Within r²SCAN+rVV10 shifted to the HSE06 gap, tetragonal Cl6Cs2NaPu in I4/m, #87 is found to have a refractive index n (λ → ∞) of 1.63, a high-frequency dielectric constant of 2.64, a refractive index n (λ = 589 nm) of 1.64, a birefringence in the long-wavelength limit of 0.003, a Δn(589 nm) of 0.004 and a reciprocal dispersive power of 56. Within r²SCAN shifted to the HSE06 gap, orthorhombic CaNb3O6 in Immm, #71 is found to have a refractive index n (λ → ∞) of 4.08, a high-frequency dielectric constant of 16.6, a refractive index n (λ = 589 nm) of 2.39, a birefringence in the long-wavelength limit of 1.416, a Δn(589 nm) of 0.683 and an E_onset (direct absorption, α = 1/μm) of 0.57 eV.